Calculated properties

| formula | symmetry | system | functional | remark | result |
|---|---|---|---|---|---|
| Y6MnSb2 | P-62m, no. 189 | - | r2SCAN+rVV10 | - | volume scaling exponent of the magnetic moment 0.60; incompressibility K 59.1 GPa |
| SrNiCuSi | R3m, no. 160 | - | r2SCAN-L | doubtful: it includes the strain energy of another functional's geometry | formation enthalpy -0.38 eV atom⁻¹ |
| 3R-WS2 | R3m, no. 160 | W interstitial | r2SCAN+rVV10 with HSE06 band edges | further charges may be stable | zero-phonon energy for hole capture at a centre of charge 0 0.89 eV; lattice relaxation energy for hole capture by the 0 charge state 0.14 eV; ⟨ħω⟩ (h⁺ capture, initial q = 0) 28 meV; lower bound on the HR factor for hole capture at charge 0 5.1; classical barrier ΔE_b for non-radiative hole capture in the 0 charge state 0.97 eV; free-to-bound emission peak (radiative hole capture, initial q = 0) 0.74 eV |
| Y3Sc5N8 | P2/m, no. 10 | - | r2SCAN | - | unit cell dimension a 5.704 Å; lattice constant b 3.291 Å; lattice constant c 10.91 Å |
| Sr2Pd | I4/mmm, no. 139 | - | rMS-RPBEl | - | volume 36.6 A^3/atom |
| Y2Pt4Ga3Sn | P-4m2, no. 115 | 119Sn Mössbauer spectrum | r2SCAN | - | isomer shift (IS) at the Sn site relative to CaSnO3 or SnO2 1.51 mm/s; Sn quadrupole splitting 0.60 mm/s; Sn-site V_zz -7.19 ×10²¹ V/m²; asymmetry parameter η of the Sn EFG tensor 0.00 |
| SrIn3Sn | Cmcm, no. 63 | - | r2SCAN | - | wavelength at the reflectance minimum 650 nm; reflectivity at the dip 59 % |
| 1T-PdSe2 | P-3m1 | +2% uniaxial strain along [1-100], other dimensions held | WC | - | density of states N(E) averaged over approximately E_F ± 0.2 eV 0.421 states/eV per atom; average Fermi velocity 5.659 10⁵ m/s; total energy per atom referenced to zero strain 3.533 meV/atom; uniaxial normal stress (compression negative) 2.680 GPa |